* VFeSb [F-43m, no. 216]: r2SCAN cell volume V 191.3 Å³, number of formula units Z 4, volume per atom 15.94 Å³
* GdRu2Pb2 [I4/mmm]: r2SCAN cell volume V (Z = 2) 227.2 Å³
* RbKSeO3 [P-3m1]: r2SCAN cell volume V 237.7 Å³, number of formula units Z 2
* VPt3Zn2 [P4/mmm]: PBEsol cell volume V (6 atoms) 83.58 Å³
* Hf₂ON₂ [P-3m1, no. 164]: PBE cell volume V (Z = 1) 60.45 Å³
* AgZn₂InO₄ [I-42m, no. 121]: TM cell volume V (16 atoms) 222.5 Å³
* Ga₂SeS [P-3m1, no. 164]: PBE+D3(BJ) cell volume V 183.8 Å³, number of formula units Z 2, volume per atom 22.97 Å³
* RuPtCu₂Al₈ [C2, no. 5]: revPBE cell volume V (Z = 2) 378.2 Å³
* CaSn₂S₅ [Pmmn, no. 59]: r2SCAN+rVV10 cell volume V 428.4 Å³, number of atoms in the cell 16
* BaAg₂S₂ [P-3m1, no. 164]: r2SCAN+rVV10 cell volume V 118.2 Å³, number of formula units Z 1
* BaAl₂Zr₂O₈ [P-3, no. 147]: SevenNet-l3i5 (machine-learned potential) cell volume V (Z = 1) 239.1 Å³
* TaW₂Sn [Ama2, no. 40]: N12 cell volume V 271.5 Å³, number of atoms in the cell 16, volume per atom 16.97 Å³
* Ge5SSe2Te2 [R3m]: r2SCAN cell volume V (hexagonal axes) 745.4 Å³, number of formula units Z 3
* Rb₂Al₂Sb₂O₇ [P-3m1, no. 164]: HSE06 cell volume V 238.7 Å³, number of formula units Z 1
* NiCu₂Li [P4/mmm, no. 123]: PBEsol cell volume V 44.20 Å³, number of atoms in the cell 4
* TaSn₂S₆ [C2/m, no. 12]: HSE06+D3(BJ) cell volume V (Z = 2) 378.4 Å³, volume per atom 21.02 Å³
* Co4Zn3Sn [I4/mmm]: LDA cell volume V (16 atoms) 186.8 Å³
* Ge₂AsTe₄ [C2/m, no. 12]: r2SCAN+rVV10 cell volume V (Z = 2) 392.1 Å³
* VPdCuP₂ [Pmn2₁, no. 31]: r2SCAN+rVV10 cell volume V (80 atoms) 1108 Å³, volume per atom 13.85 Å³
* K₂IBr₃ [C2/m, no. 12]: HSE06 cell volume V 525.3 Å³, number of formula units Z 2
* SrNaN [I4mm, no. 107]: r2SCANh cell volume V (Z = 2) 103.2 Å³, volume per atom 17.20 Å³
* stannite-type CuZn₂GaSe₄: r2SCAN cell volume V 356.3 Å³, number of atoms in the cell 16
* Ti4Ta2O13 [C2/c]: r2SCANh cell volume V 825.4 Å³, number of atoms in the cell 76
* Pb6CdSe7 [I4/mmm]: PET-OMAD-S (machine-learned potential) cell volume V 773.4 Å³, number of atoms in the cell 28
* ordered Ba₁.₅Ca₃.₅Ga₂ [C2/m, no. 12]: r2SCAN cell volume V (28 atoms) 998.2 Å³
* hexagonal Gd₂O₃: SevenNet-l3i5 (machine-learned potential) cell volume V (Z = 1) 72.52 Å³
* Cr₂Nb₈O₇ [I4/mmm, no. 139]: r2SCAN cell volume V 424.0 Å³, number of formula units Z 2, volume per atom 12.47 Å³
* Pb₂V₂O₅(SeO₃)₂ [P-1, no. 2]: AM05 cell volume V (34 atoms) 483.8 Å³
* ScZrAs₂ [I4₁/amd, no. 141]: r2SCAN cell volume V (16 atoms) 325.1 Å³
* Sn5O6 [P21/c]: r2SCAN+rVV10 cell volume V (22 atoms) 378.4 Å³
* MoMnAs [P4/nmm, no. 129]: PET-OMat-S (machine-learned potential) cell volume V (6 atoms) 93.69 Å³, volume per atom 15.62 Å³
* LiMn3C [Pm-3m]: MS-PBEl (remark: doubtful) cell volume V (Z = 1) 59.18 Å³